First-principles data

Formula & Space group & Functional & Remark & Result \\
\hline
Sc4Pt2In5 & P2/m & DFT-r2SCAN & - & C11 138 GPa; C12 50.8 GPa; C13 58.6 GPa; C22 113 GPa; C23 56.5 GPa; C33 155 GPa \\
MoPt12Al3 & P4/mmm & DFT-r2SCAN & - & C11 353 GPa; C12 202 GPa; C13 200 GPa; C33 350 GPa; C44 112 GPa; C66 118 GPa \\
SrTi(AsO4)2 & C2/m & DFT-r2SCAN & - & C11 92.0 GPa; C12 49.9 GPa; C13 24.5 GPa; C22 207 GPa; C23 50.6 GPa; C33 108 GPa \\
BaAgAuSe2 & Cmme & r2SCAN+rVV10 & - & C44 22.6 GPa; C55 24.0 GPa; C66 6.5 GPa \\
ZrNiBi & Pmma & r2SCAN+rVV10 & elastically unstable & C44 -2.0 GPa; C55 20.8 GPa; C66 32.9 GPa \\
monoclinic GeAs & - & r2SCAN+rVV10 & - & C44 23.6 GPa; C55 20.6 GPa; C66 36.4 GPa; C15 16.3 GPa; C25 8.7 GPa; C35 18.2 GPa \\
KAgHfS3 & P2_1/m & DFT-r2SCAN & - & C44 28.1 GPa; C55 22.3 GPa; C66 23.1 GPa; C15 -2.5 GPa; C25 4.6 GPa; C35 19.4 GPa \\
Nb3Mo5 & Imm2 & DFT-r2SCAN & - & C11 428 GPa; C12 142 GPa; C13 138 GPa; C22 359 GPa; C23 205 GPa; C33 361 GPa \\
TiZnSn & Cmmm & DFT-r2SCAN & - & C11 185 GPa; C12 63.5 GPa; C13 81.0 GPa; C22 130 GPa; C23 74.3 GPa; C33 175 GPa \\
LaPt & Pnma & DFT-r2SCAN & - & C11 112 GPa; C12 79.4 GPa; C13 66.3 GPa; C22 117 GPa; C23 85.3 GPa; C33 124 GPa \\
Zr5NbC6 & C2/m & DFT-r2SCAN & - & C11 489 GPa; C12 119 GPa; C13 125 GPa; C22 489 GPa; C23 126 GPa; C33 483 GPa \\
C4H10N4Na2O7 & P-1 & r2SCAN+rVV10 & - & C45 -1.2 GPa; C46 -3.4 GPa; C56 3.7 GPa \\
CaB2S4 & Cc & DFT-r2SCAN & - & C44 33.4 GPa; C55 23.7 GPa; C66 12.5 GPa; C15 1.0 GPa; C25 0.0 GPa; C35 -16.7 GPa \\
MoPt4 & I4/m & DFT-r2SCAN & - & C16 -35.2 GPa \\
ScGa2AlO6 & C2/c & DFT-r2SCAN & - & C44 116 GPa; C55 85.9 GPa; C66 52.7 GPa; C15 8.3 GPa; C25 24.1 GPa; C35 -14.8 GPa \\
Sr3Mg2 & P4/mmm & DFT-r2SCAN & - & C11 26.4 GPa; C12 13.6 GPa; C13 13.3 GPa; C33 25.5 GPa; C44 15.5 GPa; C66 16.5 GPa \\
Mg3WN4 & Pmn2_1 & DFT-r2SCAN & - & C44 68.7 GPa; C55 73.5 GPa; C66 60.7 GPa \\
La2Zn7Ga & P-4m2 & DFT-r2SCAN & - & C11 135 GPa; C12 30.7 GPa; C13 64.2 GPa; C33 101 GPa; C44 50.3 GPa; C66 31.9 GPa \\
La2Ru2Si & C2/c & DFT-r2SCAN & - & C44 29.8 GPa; C55 36.1 GPa; C66 16.3 GPa; C15 -3.4 GPa; C25 15.5 GPa; C35 6.4 GPa \\
Tutton salt K2Mg(SeO4)2·6H2O & - & DFT-r2SCAN & - & C46 0.0 GPa \\
Na2Cd3(P2O7)2 & P-1 & DFT-r2SCAN & - & C11 144 GPa; C12 52.7 GPa; C13 58.2 GPa; C22 89.6 GPa; C23 66.2 GPa; C33 129 GPa \\
La2NiPtO6 & C2/m & r2SCAN+U & elastically unstable & C44 46.2 GPa; C55 67.2 GPa; C66 15.4 GPa; C15 0.0 GPa; C25 -23.7 GPa; C35 -29.3 GPa \\
Rh5Pt & Cmmm & DFT-r2SCAN & - & C44 178 GPa; C55 181 GPa; C66 179 GPa \\
Gd3Bi5O12 & I-43m & r2SCAN and HSE06 & - & C11 133 GPa; C12 33.2 GPa; C44 35.1 GPa \\
SrCu2GeSe4 & Ama2 & DFT-r2SCAN & - & C11 95.4 GPa; C12 31.4 GPa; C13 32.6 GPa; C22 69.7 GPa; C23 18.8 GPa; C33 96.9 GPa \\
MgZn2-type PuOs2 & - & DFT-r2SCAN & - & C11 300 GPa; C12 205 GPa; C13 170 GPa; C33 294 GPa; C44 32.5 GPa \\
CaPdCu4 & P-6m2 & DFT-r2SCAN & - & C11 158 GPa; C12 75.0 GPa; C13 81.4 GPa; C33 213 GPa; C44 45.1 GPa \\
Y4Co4Al & C2/m & DFT-r2SCAN & - & C44 25.6 GPa; C55 28.8 GPa; C66 33.1 GPa; C15 -1.5 GPa; C25 -2.9 GPa; C35 -4.5 GPa \\
C10H13O11Pr & P-1 & r2SCAN+rVV10 & - & C24 1.2 GPa; C25 1.6 GPa; C26 3.1 GPa; C34 1.3 GPa; C35 4.1 GPa; C36 5.7 GPa \\
Ti2FeRh9 & P4/mmm & DFT-r2SCAN & - & C11 371 GPa; C12 192 GPa; C13 188 GPa; C33 373 GPa; C44 176 GPa; C66 179 GPa \\
YMg2Al & P4/mmm & DFT-r2SCAN & - & C11 76.2 GPa; C12 62.5 GPa; C13 26.6 GPa; C33 96.2 GPa; C44 49.4 GPa; C66 61.2 GPa \\
Y2GaSbO7 & Imma & DFT-r2SCAN & - & C44 88.9 GPa; C55 105 GPa; C66 116 GPa \\